DFT results

CaTi2O4-type MgAl$_2$O$_4$ by HSE06+BSE => electron–hole binding energy of the lowest direct excitonic state 0.634 eV, spectral position of the lowest-energy bright exciton 6.492 eV, refractive index n at 589 nm with electron-hole interaction 1.758 [observed: MgAl2O4 (Fd-3m): refractive index = 1.72 (mean index)]
Ni5O4(AsO4)2 (C2) by r2SCAN+U => magnetic moment per atom 0.11 Bohr magnetons per atom
GaPOS3 (P1) by r2SCAN meta-GGA => nearest-neighbour P–O distance 1.54 Å, nearest-neighbour Ga–O distance 1.90 Å, nearest-neighbour P–S distance 2.04 Å
PbHg3Ti4O12 (Im-3) by r2SCAN meta-GGA => crystal density 8.57 g/cm3, decomposition energy (negative if stable) 59 meV atom⁻¹, cohesive energy (E$_{coh}$) 5.04 eV/atom
K2AgRhCl6 (P-3m1) by r2SCAN+rVV10 => rhodium electric field gradient (V$_{zz}$) 1.65 ×10²¹ V/m², EFG asymmetry parameter η at the Rh site 0.00, chlorine electric field gradient (V$_{zz}$) 16.4 ×10²¹ V/m², EFG asymmetry parameter η at the Cl site 0.29, magnitude of the Cl quadrupole coupling constant 32.3 MHz, highest ν$_{NQR}$(Cl) 16.4 MHz
Hg$_3$SiSe$_2$F$_6$ (P-3m1) by r2SCAN+rVV10 shifted to the HSE06 gap => absorption threshold for vertical transitions at α = 1 μm⁻¹ 4.26 eV, calculated onset–gap separation (E$_{onset}$ − E$_{gap}$) 0.38 eV, absorption threshold for vertical transitions at α = 10 μm⁻¹ 4.37 eV, direct contribution to the absorption coefficient at 589 nm 0.00 per μm, maximum theoretical PV efficiency for a 0.5-micrometer-thick absorber (direct absorption only) 0.0 %
Sr$_3$CaSiGeO$_8$ (C2) by r2SCAN meta-GGA => volume 15.0 A^3/atom
Sb$_4$Se$_3$Te$_3$ (Cm) by rev-vdW-DF2 => volume 29.7 A^3/atom
Cs$_2$Ni$_3$S$_4$ (P6$_3$/mmc), point defect P$_{S}$, 4e site at (0, 0, 0.15), most favorable growth conditions for the defect by r2SCAN+rVV10 with HSE06 band edges => ΔH$_f$ (E$_F$ = E$_{VBM}$ + E$_g$/2) 1.35 eV
NbRu2 (Fd-3m) by SG4 => volume 15.1 A^3/atom
rock-salt SnTe (Fm-3m) by r2SCAN+rVV10, Reuss's bound at 300 K => bulk modulus B$_0$ 43 GPa [observed: bulk modulus = 43.5 GPa (cubic, 300 K)]
SnS$_2$ (Fd-3m) by optB88-vdW+U => calculated max. energy gap near E$_F$ 0.992 eV, calculated energy of the lowest unoccupied state relative to the highest occupied state 0.992 eV [observed: SnS2 (hexagonal, P-3m1): band gap = 2.3 eV]
Ca3Pd4As4 (Immm) by r2SCAN meta-GGA => formation energy per atom -0.94 eV/atom
L10 TiAl by revPBE => volume 16.5 A^3/atom
MgCu$_2$F$_8$ (I422) by HSE06 hybrid DFT => strong-absorption onset (α = 10 μm⁻¹) 3.819 eV, reflectivity at 589 nm 6.896 %, refractive index at 589 nm 1.712, optical constant k at λ = 589 nm 0.000, refractive index at 193 nm 1.224, optical constant k at λ = 193 nm 1.231
Ir$_2$ZnGe (P4/mmm) by r2SCAN meta-GGA => interband part of Im ε(ω) at a photon energy of 3 eV 13, interband part of Im ε(ω) at a photon energy of 5 eV 9.1
HgCd$_2$Te$_3$ (Cc) by r2SCAN + spin-orbit coupling (remark: The undoped crystal's own electrons and holes change the coefficient by 10 μV/K or more up to 10¹⁸ per cm³ at 600 K and up to 10¹⁹ at 900 K, and the second set's often at heavier doping and lower temperature too. Those values, of which some even have their sign reversed, hang on the gap, and on giving electrons and holes the same relaxation time. r2SCAN usually makes a gap too narrow. HSE06 gives these bands a gap of 0.72 eV) => intrinsic σ/τ along the most conductive axis at 300 K 0.00069 ×10¹⁸ per Ω m s, intrinsic σ/τ along the most conductive axis at 600 K 0.072 ×10¹⁸ per Ω m s, intrinsic σ/τ along the most conductive axis at 900 K 0.41 ×10¹⁸ per Ω m s, undoped σ/τ along the second-best conducting axis at 300 K 0.00068 ×10¹⁸ per Ω m s, undoped σ/τ along the second-best conducting axis at 600 K 0.071 ×10¹⁸ per Ω m s, undoped σ/τ along the second-best conducting axis at 900 K 0.40 ×10¹⁸ per Ω m s
Zr$_2$TiGe$_2$ (P4/mbm) by HSE06 hybrid DFT (remark: doubtful: it includes the strain energy of another functional's geometry) => formation energy per atom -0.87 eV/atom
Ag$_5$TeO$_6$ (C2/m) by r2SCAN meta-GGA => mean Bader effective charge Q$_B$ of Ag 0.71 e, mean Bader effective charge Q$_B$ of Te 3.28 e, mean Bader effective charge Q$_B$ of O -1.14 e
D022-TiGa$_3$, treated as non-magnetic by r2SCAN meta-GGA => calculated band gap 0.00 eV [observed: TiGa3 (tetragonal, I4/mmm): band gap = 0 eV (a metal, no gap)]
diopside (CaMgSi$_2$O$_6$) (C2/c), (001) surface plane, terminated by half a plane of O, with O beneath, from the bulk band edges by HSE06 hybrid DFT => surface ionization potential (IP) 8.32 eV
vertical Mo$_{0.25}$W$_{0.75}$S$_2$/ZrSeS heterostructure of monolayers by HSE06 with r2SCAN's spin-orbit shift => calculated energy gap of ZrSeS 1.376 eV, calculated energy gap of Mo$_{0.25}$W$_{0.75}$S$_2$ 2.048 eV
GaAl$_2$P$_3$ (Cc), point defect v$_{Al}$, lattice site 4a (0.5 0.08 0.5), growth environment most favourable for its incorporation by r2SCAN with HSE06 band edges (remark: further charges may be stable) => defect formation energy ΔH$_D$,q (q = +1, E$_F$ = E$_V$) 2.50 eV, defect formation energy ΔH$_D$,q (q = 0, E$_F$ = E$_V$) 4.11 eV
Rh$_3$IrGa$_4$ (P4/mmm) by r2SCAN meta-GGA => mean Bader atomic volume of rhodium 16.1 Å3, mean Bader atomic volume of iridium 18.5 Å3, mean Bader atomic volume of gallium 10.5 Å3